When La1 Se8 Y6 (space group Fm-3m) is calculated with r2SCAN+rVV10, the abs. cross section per particle volume (small sphere in water, 400–700 nm) is 16 μm²/μm³ and the abs. cross section per particle volume (small sphere in water, 700–1350 nm) is 31 μm²/μm³.
When Te1 Ti2 (space group Cmcm) is calculated with r2SCAN, the abs. cross section per particle volume (small sphere in water, 400–700 nm) is 15 μm²/μm³ and the abs. cross section per particle volume (small sphere in water, 700–1350 nm) is 4.9 μm²/μm³.